Formula; Symmetry; Method; Result
Cd3Zn2Te5; R3m; DFT (r2SCAN); conventional cell volume (hexagonal axes, 30 atoms) 975.7 Å³
TiMo3C2N2; I4/mmm; PET-MAD-S 1.6 (machine-learned potential); "unit cell volume 161.7 Å³; number of formula units Z 2"
TiCo; Pm-3m; EAM (force field); conventional cell volume (2 atoms) 28.36 Å³
InAlBi2; Amm2; DFT (r2SCAN); "cell volume V (8 atoms) 227.1 Å³; volume per atom 28.38 Å³"
ZnSiPBi; I212121; PET-OMat-S+D3(BJ) (machine-learned potential); unit cell volume (Z = 4) 381.9 Å³
Si2CO2; I-4m2; DFT (LDA); unit-cell volume (Z = 2) 103.3 Å³
Ca2MgAs2; Cmc2_1; r²SCAN+rVV10; "unit-cell volume (Z = 4) 499.6 Å³; volume per atom 24.98 Å³"
CdZn3O4; P4/mmm; DFT-PBEsol; "unit cell volume 85.10 Å³; number of atoms in the cell 8"